Simulation summary

Formula, Symmetry, Method, Result
BaSr2Sc3Sn3H3, R32, PBEsol, "unit-cell volume (hexagonal axes, 36 atoms) 834.3 Å³"
keutschite (AgCu2AsS4), -, PET-OMAD-S (machine-learned potential), volume of the conventional unit cell (Z = 2) 303.2 Å³
RbKP6, "I422, no. 97", PBEsol, cell volume 488.2 Å³; number of formula units Z 2; volume per atom 30.52 Å³
Au5PdSn2, "Pmm2, no. 25", PBE, volume of the conventional unit cell (Z = 1) 152.8 Å³
NiTa2Se2S3, Cmcm, r²SCAN+rVV10, volume of the unit cell 663.4 Å³; number of formula units Z 4
Pr12Ni6In, "Im-3, no. 204", r²SCAN, unit cell volume 1040 Å³; number of formula units Z 2
FeB2, R-3m, r²SCAN, "volume of the conventional unit cell (hexagonal axes, 18 atoms) 134.6 Å³"
α-palladium dichloride, -, HSE06+D3, unit cell volume (6 atoms) 136.0 Å³